{"compound": "Bi₁₄Cd₈Ba₁₁", "space_group": "C2/m", "system": "gap: HSE06, wavelength: 365, period: 100, width: 30, height: 150", "method": "PBEsol, with independent particles", "n (film, λ = 365 nm)": 2.27, "film k at 365 nm": 2.86}
{"compound": "Re2N", "space_group": "P63/mmc", "system": "gap: HSE06, wavelength: 365, period: 100, width: 30, height: 220", "method": "r2SCAN, with independent particles", "n (film, λ = 365 nm)": 3.91, "film k at 365 nm": 2.45}